## C6H8AgN3O2 [P21]
r²SCAN+rVV10 results
electron effective mass m$_{e}$* along the b direction: 1.8 mₑ
electron m* at 4° relative to the a axis: 3.2 mₑ
electron mass 4° off the ab-plane normal: 25 mₑ

## orthorhombic In$_{2}$Po$_{3}$ [Imm2]
HSE results
calculated band-gap energy: 0.00 eV

## cubic double perovskite barium gadolinium niobate
r²SCAN results
electron effective mass: 0.70 mₑ

## cubic Cu$_{3}$AsS$_{4}$ [P-43m], p-type transport
r²SCAN + SOC results
remark: The undoped crystal's own electrons and holes change the coefficient by 10 μV/K or more up to 10²¹ per cm³ at 300 K, up to 10²¹ at 600 K and up to 10²¹ at 900 K, and the second set's often at heavier doping and lower temperature too. Those values hang on the overlap, and on giving electrons and holes the same relaxation time. r2SCAN can close a real gap. HSE06 gives these bands no gap
S (300 K, doping 1e+18 cm⁻³): 22 μV/K
S (300 K, doping 1e+19 cm⁻³): 22 μV/K
S (300 K, doping 1e+20 cm⁻³): 22 μV/K
S (300 K, doping 1e+21 cm⁻³): 21 μV/K